Calculated properties

Ta10W5Re3Sn2 [R-3m] | r2SCAN | volume 17.1 Å³/atom